First-principles data

crystal	symmetry	system	method	longest N–neighbour distance in the first coordination sphere [Å]	change in cell volume [%]
Ti2MoN3	Immm	at p = 3 GPa	r2SCAN	2.195	-0.939